HSE06 with spin–orbit coupling run on AgGa(SO₄)₂ [#12], conduction-band electrons finished: highest power factor over relaxation time (300 K) = 2.9 ×10¹⁰ W/(m K² s), highest power factor over relaxation time (600 K) = 8.1 ×10¹⁰ W/(m K² s), highest power factor over relaxation time (900 K) = 15 ×10¹⁰ W/(m K² s)
HSE06 with spin–orbit coupling run on Ba₅Bi₂OSe [#123], conduction-band electrons finished: highest power factor over relaxation time (with a coefficient of at least 100 microvolt per K, 300 K) = 2.3 ×10¹⁰ W/(m K² s)
r2SCAN with spin–orbit coupling run on RbGeCl₃ [#11], conduction-band electrons finished: highest power factor over relaxation time (300 K) = 12 ×10¹⁰ W/(m K² s), highest power factor over relaxation time (600 K) = 40 ×10¹⁰ W/(m K² s), highest power factor over relaxation time (900 K) = 60 ×10¹⁰ W/(m K² s)
r2SCAN with spin–orbit coupling run on tetragonal AgTaO₃, conduction-band electrons finished: highest power factor over relaxation time (300 K) = 22 ×10¹⁰ W/(m K² s), highest power factor over relaxation time (600 K) = 58 ×10¹⁰ W/(m K² s), highest power factor over relaxation time (900 K) = 93 ×10¹⁰ W/(m K² s)